Calculated properties

| formula | space group | functional | remark | result |
|---|---|---|---|---|
| Ni₄Mn₅F₁₈ | P321, #150 | DFT-HSE06 | - | total spin moment 17.00 μB/formula unit |
| Mg₂NiO₃ | Immm, #71 | TM | - | net moment per formula unit 0.00 μB |
| CdSe | Fm-3m | DFT-PBE | - | total magnetic moment 0.00 μB per formula unit |
| Mn₃PtCu₂Sb₃ | P3m1, #156 | DFT (LDA) | another spin order may be lower | total spin moment 12.71 μB per formula unit |
| Sr₆MgSi₂ | Immm, #71 | DFT-r2SCAN | - | magnetic moment 0.31 μB per formula unit |
| CoPtAl | F4̄3m, #216 | DFT-PBEsol | another spin order may be lower | magnetic moment per formula unit 1.77 μB |
| Sn₂MnTe₄ | C2/m, #12 | DFT-PBEsol | other calculations of this phase find no net moment | total magnetic moment per formula unit 3.57 μB |
| PaPtGe | Imm2, #44 | DFT-r2SCAN | - | net moment 0.00 μB/formula unit |
| hexagonal C40 titanium disilicide | - | DFT-r2SCAN | - | magnetic moment 0.00 μB per formula unit |
| thallium(I) oxide | P6₃mc, #186 | rev-vdW-DF2 | - | net moment 0.00 μB/formula unit |
| CaBr2 | P-3m1 | DFT-PBE | - | total magnetic moment 0.00 μB per formula unit |
| AgFeF₄ | R3, #146 | DFT-r2SCAN | - | total magnetic moment 0.00 μB per formula unit |
| ScTiFe₂ | P4/mmm, #123 | DFT-r2SCAN | - | total magnetic moment 2.4 μB/formula unit |
| Mg₂FeSbO₆ | R3, #146 | r²SCAN+U | - | total magnetic moment 0.00 μB per formula unit |
| KP2N3F2 | P-31m | DFT-r2SCAN | - | magnetic moment per formula unit 0.00 μB |
| Ba₂ZnF₆ | I4/mmm, #139 | DFT-r2SCAN | - | net moment per formula unit 0.00 μB |
| triniobium octabromide | R3̄m, #166 | rVV10 | - | total magnetic moment 0.00 μB per formula unit |
| Ni₃ZnAlGe₅ | Immm, #71 | DFT-r2SCAN | - | magnetic moment 0.00 μB per formula unit |
| Mn5Rh | Cmmm | DFT-r2SCAN | the magnetic order is undecided | total magnetic moment 3.27 μB per formula unit |
| VPt₃ | Fmmm, #69 | TM | another spin order may be lower | magnetic moment 0.70 μB per formula unit |
| PrNbO4 | C2/c | DFT-r2SCAN | 4f moments left out | total magnetic moment per formula unit 0.00 μB |
| cubic perovskite cesium calcium bromide | Pm3̄m, #221 | r²SCAN+rVV10 | - | total magnetic moment per formula unit 0.00 μB |
| A15 Mo₃Pt | Pm3̄n, #223 | DFT-r2SCAN | - | magnetic moment 0.00 μB/formula unit |
| Tl₂Cu₂SnSe₄ | Ibam, #72 | r²SCAN+rVV10 | - | net moment 0.00 μB/formula unit |
| MnCoPt2Ni2 | P2/m | DFT (LDA) | another spin order may be lower | magnetic moment per formula unit 5.81 μB |
| Ca₂RuIrO₆ | C2/m, #12 | DFT-PBEsol | - | magnetic moment 0.36 μB per formula unit |
| NaYF4 | P4/mmm | DFT-r2SCAN | - | magnetic moment 0.00 μB per formula unit |
| MgRuB4 | Pbam | r²SCAN+rVV10 | - | net magnetic moment 0.00 μB per formula unit |
| BiPt₂Te₃ | P3̄m1, #164 | DFT-r2SCAN | - | total magnetic moment 0.00 μB per formula unit |
| dichromium nitride | P3̄1m, #162 | revPBE | in its own antiferromagnetic order | total magnetic moment per formula unit 0.00 μB |
| MnCo₂Ni₂Pt₃ | Cm, #8 | WC | another spin order may be lower | net moment 9.96 μB/formula unit |
| MnCoPtNi | Pmmm, #47 | DFT-PBEsol | another spin order may be lower | total spin moment per formula unit 4.36 μB |